MgHg4Se5 [I-4m2], electrons by HSE06 + SOC → largest ratio of power factor to scattering time at room temperature 0.77 ×10¹⁰ W/(m K² s), largest ratio of power factor to scattering time at 600 K 2.2 ×10¹⁰ W/(m K² s), largest ratio of power factor to scattering time at 900 K 4.2 ×10¹⁰ W/(m K² s)
Pr3NiGa10 [Pmmm] by r²SCAN → volume-normalized absorption cross section of a small nanosphere in water (400–700 nm) 11 μm²/μm³, volume-normalized absorption cross section of a small nanosphere in water (700–1350 nm) 4.2 μm²/μm³
TiAuGaAl [Pmmm] by r²SCAN → mean atoms-in-molecules (AIM) charge on Ti 1.25 e, mean atoms-in-molecules (AIM) charge on Au -1.86 e, mean atoms-in-molecules (AIM) charge on Ga -0.39 e, mean atoms-in-molecules (AIM) charge on Al 1.00 e
YZnNiGe2(100) surface [I-4m2], 8.0 Å film by HSE06 → density of electronic states g(E) within roughly 0.2 eV on either side of the Fermi level 0.349 states/eV per atom
ZnTlAsSe [R3m] by r²SCAN → frequency of the lowest Γ-point optical mode (negative values denote imaginary frequencies) 38.75 cm^-1
Ba2ZnReO6 [Fm-3m] by r²SCAN → mean atoms-in-molecules (AIM) charge on Ba 1.60 e, mean atoms-in-molecules (AIM) charge on Zn 1.41 e, mean atoms-in-molecules (AIM) charge on Re 2.78 e, mean atoms-in-molecules (AIM) charge on O -1.23 e
Y4FeGa12 [Im-3m] by r²SCAN → CIE L* 83, colour parameter a* 1, b* coordinate in CIELAB colour space -1, CIELAB chroma C* 1
CaMg14CoO16 [Pmmm] by r2SCAN+U → modulus of rigidity (G) 123 GPa, Young's modulus 294 GPa, Poisson's ratio ν 0.20, mass density 3.74 g/cm³, bulk modulus 163 GPa, universal elastic anisotropy index 0.12
NiPt2Ag [R3m] by r²SCAN → J_s 0.28 T, spin polarization at E_F -45 %
C22H30N4O12Zn3 [P-1] by r2SCAN+rVV10 → N 2p orbital occupancy per atom 3.4, band center ε_2p − E_VBM of occupied N states -5.37 eV, H 1s orbital occupancy per atom 0.6, band center ε_1s − E_VBM of occupied H states -5.43 eV, Zn 3d orbital occupancy per atom 9.9, band center ε_3d − E_VBM of occupied Zn states -4.79 eV
L21 Pd2MnGe(111) surface, outermost layer half a layer of Ge, subsurface Pd by r²SCAN → surface energy γ 1.30 J/m2
P-3m1 Li2CeP2(0001) on F-43m GaAs(111)A, fit 2 by r2SCAN+rVV10 with HSE06 band edges → valence-band edge of Li2CeP2 above that of GaAs -0.819 eV, conduction-band edge of Li2CeP2 above that of GaAs -0.689 eV
rhombohedral NaInSe2(01-12)/cubic HfO2(111) by r2SCAN+rVV10 with HSE06 band edges → valence-band edge of NaInSe2 above that of HfO2 1.89 eV, conduction-band edge of NaInSe2 above that of HfO2 -1.76 eV
CaC2-type YbC2 by r²SCAN → bare plasma frequency ω_pl 2.80 eV, root-mean-square Fermi velocity 1.96 ×10⁵ m/s, product of electrical resistivity ρ and carrier mean free path λ 21.8 ×10⁻¹⁶ Ω m², lowest Drude plasma frequency 2.57 eV, maximum plasma frequency 3.22 eV, ρλ along the most favorable axis 18.9 ×10⁻¹⁶ Ω m²
K5Y2Si4O13F [P21/m], Cl substituting for O, site 2e at 0.72 0.25 0.49 by HSE06 → (+1/-1) CTL above the VBM 4.77 eV, (+1/-1) CTL below the CBM 1.40 eV
Ni2Cu5Ga [Pbam] by r²SCAN → width of the hyperbolic frequency range 0.00 eV, mean imaginary dielectric constant ε₂ due to interband transitions at wavelengths of 800 to 2500 nm 58